SrSi7N10 [Pc], hole-type charge carriers by r2SCAN + spin-orbit coupling → Seebeck coefficient at 900 K (doping 1e+18 per cm³) 769 μV/K, Seebeck coefficient at 900 K (doping 1e+19 per cm³) 571 μV/K, Seebeck coefficient at 900 K (doping 1e+20 per cm³) 373 μV/K, Seebeck coefficient at 900 K (doping 1e+21 per cm³) 180 μV/K
In4As3P [P-43m], conduction electrons by r2SCAN + spin-orbit coupling (remark: The undoped crystal's own electrons and holes change the coefficient by 10 μV/K or more up to 10¹⁸ per cm³ at 900 K, and the second set's often at heavier doping and lower temperature too. Those values hang on the gap, and on giving electrons and holes the same relaxation time. r2SCAN usually makes a gap too narrow. HSE06 gives these bands a gap of 0.57 eV) → Seebeck coefficient at 900 K (doping 1e+18 per cm³) -144 μV/K, Seebeck coefficient at 900 K (doping 1e+19 per cm³) -102 μV/K
SrZr2F10 [C2/c], conduction electrons by HSE06 + spin-orbit coupling → Seebeck coefficient at 900 K (doping 1e+18 per cm³) -771 μV/K, Seebeck coefficient at 900 K (doping 1e+19 per cm³) -572 μV/K, Seebeck coefficient at 900 K (doping 1e+20 per cm³) -374 μV/K, Seebeck coefficient at 900 K (doping 1e+21 per cm³) -177 μV/K
CuGeSiP3 [Cm], hole-type charge carriers by HSE06 + spin-orbit coupling → Seebeck coefficient at 900 K (doping 1e+18 per cm³) -38 μV/K, Seebeck coefficient at 900 K (doping 1e+19 per cm³) 91 μV/K, Seebeck coefficient at 900 K (doping 1e+20 per cm³) 212 μV/K, Seebeck coefficient at 900 K (doping 1e+21 per cm³) 54 μV/K